monoclinic HfO<sub>2</sub> [P2<sub>1</sub>/c, monoclinic], defect pair of a substitutional titanium impurity at the hafnium site and a substitutional yttrium impurity at the hafnium site by r2SCAN → pair binding energy for (Ti<sub>Hf</sub>–Y<sub>Hf</sub>)′ from Ti<sub>Hf</sub><sup>×</sup> + Y<sub>Hf</sub>′ (energy released on pairing) 0.16 eV, pair binding energy for (Ti<sub>Hf</sub>–Y<sub>Hf</sub>)′′ from Ti<sub>Hf</sub>′ + Y<sub>Hf</sub>′ (energy released on pairing) -0.13 eV, pair binding energy for (Ti<sub>Hf</sub>–Y<sub>Hf</sub>)′′′ from Ti<sub>Hf</sub>′′ + Y<sub>Hf</sub>′ (energy released on pairing) -0.35 eV